DFT results

r2SCAN predicts that monoclinic Ba-Pt-Au-In compound Ba8PtAu2In (P2/m, #10) has a site-projected magnetic moment of In of 0.09 Bohr magnetons.
r2SCAN gives tetragonal Hf4NiSi (hafnium nickel silicide) (P4/mcc, #124) a site-projected magnetic moment of Hf of 0.05 Bohr magnetons.